DFT results

1. LaY3Mn4Si4 (P4mm): r²SCAN+DMFT at 600 K with a fixed double counting, paramagnetic, with an assumed rate for phonons DMFT resistivity at 600 K 203 micro-ohm cm, S (DMFT, 600 K) -10.6 μV K⁻¹